DFT results

DFT (PBEsol) gives SnHfO₃ (space group R3m, #160) (remark: doubtful: two programs disagree under PBEsol) a mean coefficient of linear thermal expansion at room temperature of 1.622 ppm/K.
DFT (PBEsol) gives ordered CdTe₀.₇₅Se₀.₂₅ (space group P-43m, #215) (remark: doubtful) a mean coefficient of linear thermal expansion at room temperature of 4.777 ppm/K.